Calculated properties

crystal  symmetry  functional  result
BaPt2In2  I4/mmm  r²SCAN  electric field gradient (EFG) V_zz at barium nuclei -9.00 ×10²¹ V/m²; EFG asymmetry parameter η at the Ba site 0.00; unsigned quadrupole coupling constant (QCC) of Ba 51.4 MHz; frequency of the uppermost Ba NQR line 25.7 MHz; electric field gradient (EFG) V_zz at indium nuclei 3.20 ×10²¹ V/m²; EFG asymmetry parameter η at the In site 0.00
WCo3  Pmmn, #59  r²SCAN  electric field gradient (EFG) V_zz at tungsten nuclei -4.51 ×10²¹ V/m²; EFG asymmetry parameter η at the W site 0.73